According to r2SCAN, Zr3P [Pnma] has an elastic bulk modulus of 124 GPa, a shear modulus of 60 GPa and a Young's modulus E of 154 GPa.